formula	space group	method	electronic heat capacity coefficient γ [mJ/(mol K²)]
KScRu2O6	Imm2, #44	PBEsol+DMFT	70.48